{"compound": "YCu4Ga8", "space_group": "I4/mmm", "method": "r2SCAN", "Vzz(Y) [×10²¹ V/m²]": 1.28, "(Vxx − Vyy)/Vzz at the Y site": 0.00, "Vzz(Cu) [×10²¹ V/m²]": -1.82, "(Vxx − Vyy)/Vzz at the Cu site": 0.45, "magnitude of the Cu quadrupole coupling constant [MHz]": 9.68, "highest zero-field quadrupole resonance frequency of the Cu nuclei [MHz]": 5.00}
{"compound": "CrRhZnGa", "space_group": "F-43m", "method": "r2SCAN", "reflectivity for light of wavelength 450 nm [%]": 46, "reflectivity for light of wavelength 550 nm [%]": 48, "reflectivity for light of wavelength 633 nm [%]": 45, "reflectivity for light of wavelength 650 nm [%]": 44}